{"compound": "TiNi6Si", "space_group": "P4/mmm", "method": "DFT-r2SCAN", "unit cell volume (8 atoms) [Å³]": 87.12}
{"compound": "bcc gold", "method": "DFT-PBEsol", "unit cell volume [Å³]": 34.14, "number of atoms in the cell": 2}